First-principles data

[r²SCAN+rVV10 and r²SCAN] Ba2P7Br in P2_1/m, monoclinic: Froehlich coupling parameter of the electron polaron = 1.74, polaron binding energy E_pol (electron) = 30 meV, polaron-renormalized electron effective mass = 1.1 m0, hole Fröhlich coupling constant = 2.05, E_bind of the hole polaron = 36 meV, hole polaron effective mass = 1.3 m0
[r²SCAN] MgSiF6 in R-3, rhombohedral: Froehlich coupling parameter of the electron polaron = 3.06, polaron binding energy E_pol (electron) = 246 meV, polaron-renormalized electron effective mass = 1.1 m0, mean polar LO phonon energy = 77 meV